Calculated properties

PBEsol+DMFT predicts that MoIr$_3$Co$_2$ [P-6m2] has a Sommerfeld parameter γ of 58.668 mJ/(mol K²).
r2SCAN+rVV10 gives Sr3Ca3As4P2 [P-62m] an isochoric heat capacity C$_V$ at T = 50 K of 91 J/(mol K), an isochoric heat capacity C$_V$ at T = 100 K of 198 J/(mol K), an isochoric heat capacity C$_V$ at T = 200 K of 266 J/(mol K), an isochoric heat capacity C$_V$ at T = 298 K of 283 J/(mol K), an isochoric heat capacity C$_V$ at T = 600 K of 295 J/(mol K) and an isochoric heat capacity C$_V$ at T = 1000 K of 298 J/(mol K).
PBEsol+DMFT gives the (001) surface of Ti4VN4 [I4/m] (4.2 Å film) a Sommerfeld parameter γ of 24.345 mJ/(mol K²).
r2SCAN meta-GGA predicts that VW$_4$Mo$_4$ [Fmmm] has an energy above the convex hull of 7 meV atom⁻¹, a cohesive energy of 6.61 eV per atom, a DOS(E$_F$) of 0.39 per eV per atom, a bare linear specific-heat coefficient γ$_b$ of 8.37 mJ/(mol K²), a mass density of 13.94 g/cc and a formation enthalpy with spin-orbit coupling of -0.042 eV per atom.
r2SCAN, harmonic, at constant volume gives CuNb$_3$O$_8$ [P-1] an isochoric heat capacity at 298 K from r2SCAN harmonic lattice dynamics of 227 J/(mol K).
PBEsol+DMFT gives Nb6Fe7 [R-3m] a Sommerfeld parameter γ of 89.22 mJ/(mol K²).
r2SCAN, harmonic, at constant volume predicts that MoO$_3$ [P6$_3$/m] has an isochoric heat capacity at 298 K from r2SCAN harmonic lattice dynamics of 72.0 J/(mol K). As measured, MoO3 (Pnma) has a heat capacity of 17.6 cal/(mol K) (298 K).
r2SCAN meta-GGA predicts that HfZr$_2$Al$_4$C$_6$ [R-3m] has an energy above the convex hull of 29 meV atom⁻¹, a cohesive energy of 6.58 eV per atom, a DOS(E$_F$) of 0.14 per eV per atom, a bare linear specific-heat coefficient γ$_b$ of 4.4 mJ/(mol K²), a mass density of 5.72 g/cc and a formation enthalpy with spin-orbit coupling of -0.593 eV per atom.